Computed values

- rhombohedral Ni7 Y3 Zn2 in R3̄m, rhombohedral: DFT-r2SCAN hyperbolic window width 0.00 eV, average interband contribution to Im(ε) in the 800–2500 nm range 57
- orthorhombic Hf6 Ni1 Rh5 in Immm, orthorhombic: DFT-r2SCAN hyperbolic window width 0.00 eV, average interband contribution to Im(ε) in the 800–2500 nm range 42
- orthorhombic Ca3 Mg1 Pt3 in Cmcm, orthorhombic: DFT-r2SCAN hyperbolic window width 0.00 eV, average interband contribution to Im(ε) in the 800–2500 nm range 29
- tetragonal La2 Ni3 Ru1 Sn4 in P4̄m2, tetragonal: DFT-r2SCAN hyperbolic window width 0.00 eV, average interband contribution to Im(ε) in the 800–2500 nm range 33